Calculated properties

Within DFT-r2SCAN, Ag₅YZn₂ [#71] is found to have a CIE 1976 lightness of 88, a color coordinate a* of -1, a CIELAB b* (+ yellow, − blue) of 12 and a C*ab of 12.